Simulation summary

We ran MACE-MPA-0 (machine-learned potential) on ZnBa2O3 (Immm) and found that its conventional cell volume (Z = 2) is 212.9 Å³ and its volume per atom is 17.74 Å³.
When Ag5Pt2 (C2/m) is calculated with MACE-MPA-0 (machine-learned potential), the conventional cell volume (Z = 2) is 240.1 Å³ and the volume per atom is 17.15 Å³.
When HfSSe (P3m1) is calculated with r2SCAN+D3(BJ), the unit cell volume is 285.2 Å³ and the number of atoms in the cell is 12.
When MnPd (P4/mmm) is calculated with MS2, the conventional cell volume (2 atoms) is 28.81 Å³.
When BiBa2KO5 (Immm) is calculated with MACE-MPA-0 (machine-learned potential), the unit-cell volume is 357.7 Å³ and the number of formula units Z is 2.
We ran r2SCAN+U on NiNaO2 (Pna2_1) and found that its unit cell volume (16 atoms) is 207.7 Å³ and its volume per atom is 12.98 Å³.
When NaH2N (P-42_1m) is calculated with HSE06+D3(BJ), the volume of the conventional unit cell (8 atoms) is 72.19 Å³.
We ran DFT (PBE) on Na5RbO3 (P3m1) and found that its unit cell volume (9 atoms) is 158.8 Å³.
We ran rev-vdW-DF2 on Mo2S3Te (Pm) and found that its unit-cell volume is 122.1 Å³, its number of formula units Z is 1 and its volume per atom is 20.34 Å³.
We ran PBE0 on tetragonal BaO2 and found that its unit-cell volume is 99.12 Å³ and its number of atoms in the cell is 6.
When WTi (P4/nmm) is calculated with DFT (PBEsol), the volume of the conventional unit cell (4 atoms) is 63.64 Å³.
When BiAgP2Se6 (R-3) is calculated with DFT-LDA, the cell volume V (hexagonal axes) is 1430 Å³ and the number of formula units Z is 6.
We ran r2SCAN meta-GGA on CaMgF4 (P2/c) and found that its unit cell volume is 147.4 Å³ and its number of formula units Z is 2.
When BaO (P6_3/mmc) is calculated with r2SCAN+rVV10, the unit cell volume is 98.20 Å³ and the number of formula units Z is 2.
When Y2Te3 (Fddd) is calculated with SevenNet-l3i5 (machine-learned potential), the cell volume is 2853 Å³, the number of atoms in the cell is 80 and the volume per atom is 35.67 Å³.
When Cs3ZnCl5 (I4/mcm) is calculated with PET-OMat-S (machine-learned potential), the unit cell volume (36 atoms) is 1321 Å³ and the volume per atom is 36.70 Å³.
We ran DFT (PBE) on MnAgSi (F-43m) and found that its cell volume is 216.9 Å³ and its number of atoms in the cell is 12.
We ran r2SCAN meta-GGA on Mo3NbTiTa (P2_1/m) and found that its unit-cell volume is 198.1 Å³ and its number of atoms in the cell is 12.
We ran r2SCAN meta-GGA on In3AlScYTe6 (C2) and found that its cell volume is 755.8 Å³, its number of atoms in the cell is 24 and its volume per atom is 31.49 Å³.
When PbIn3Au6 (P-3m1) is calculated with r2SCAN meta-GGA, the cell volume V is 442.0 Å³, the number of atoms in the cell is 20 and the volume per atom is 22.10 Å³.
We ran r2SCAN meta-GGA on CuPt4Nb5 (P4/mmm) and found that its volume of the unit cell (10 atoms) is 159.2 Å³.
When Mg2SiO4 (I-42d) is calculated with PET-OMat-S (machine-learned potential), the cell volume V is 325.4 Å³ and the number of formula units Z is 4.
We ran PET-OMat-S (machine-learned potential) on VTaLi2O6 (R3) and found that its unit cell volume (hexagonal axes, 30 atoms) is 308.6 Å³ and its volume per atom is 10.29 Å³.
We ran DFT (PBEsol) on chalcopyrite AgGaSe2 (I-42d) and found that its cell volume (Z = 4) is 388.8 Å³.